Computed values

According to r²SCAN, rhombohedral C3Ca2Li2O9 (space group R3) has an ω_max(Γ) without LO-TO splitting of 1446 1/cm, a frequency of the most intense IR-active mode of 1421 1/cm, a fraction of the total IR intensity in the strongest line of 61 %, a maximum IR mode intensity of 6858 km/mol per formula unit and a total IR intensity per unit volume of 62.73 km/mol per Å³.
At the r²SCAN level, rhombohedral Co2Ge4Li (space group R-3m) shows a density of 7.34 g/cm³, a decomposition energy (negative if stable) of 92 meV per atom, a crystal binding energy relative to isolated atoms of 3.85 eV per atom and a DOS(E_F) of 0.23 per eV per atom.
At the r2SCAN+rVV10 level, tetragonal Bi2MgSe4 (space group I-4m2) shows a V/N of 27 Å3/atom.
At the r2SCAN, from the optical spectrum level, ScTe (space group P63/mmc) shows an intraband plasma frequency of 2.31 eV.